First-principles data

With r²SCAN, we obtain for Lu(SeO3)Cl in Pnma a modulus of rigidity (G) of 25 GPa and an E-modulus of 64 GPa.
Calculations on Ba2RuO5 in I4mm with r²SCAN yield a modulus of rigidity (G) of 22 GPa and an E-modulus of 59 GPa.
Calculations on half-Heusler HfCoAs with r²SCAN yield a modulus of rigidity (G) of 93.0 GPa, an E-modulus of 236 GPa, a Poisson's ratio ν of 0.27, a ρ of 10.8 g/cm³, a bulk modulus under hydrostatic loading of 171 GPa and a universal anisotropy of 0.01.
Calculations on PmS2 in P2_1/c with r²SCAN yield a modulus of rigidity (G) of 45 GPa and an E-modulus of 113 GPa.
With r²SCAN, we obtain for Zn2SiS2 in Pmn2_1 a modulus of rigidity (G) of 41 GPa and an E-modulus of 104 GPa.
Calculations on Hf2As3Se in P4mm with r²SCAN+rVV10 yield a modulus of rigidity (G) of 68 GPa and an E-modulus of 173 GPa.
Calculations on Sc2TiIn in Cmcm with r²SCAN yield a modulus of rigidity (G) of 41.4 GPa, an E-modulus of 105 GPa, a Poisson's ratio ν of 0.26, a ρ of 4.81 g/cm³, a bulk modulus under hydrostatic loading of 73.6 GPa and a universal anisotropy of 0.17.
With r²SCAN, we obtain for Ca2Rh2In3 in C2/m a modulus of rigidity (G) of 30.5 GPa, an E-modulus of 80.2 GPa, a Poisson's ratio ν of 0.32, a ρ of 6.72 g/cm³, a bulk modulus under hydrostatic loading of 69.2 GPa and a universal anisotropy of 1.6.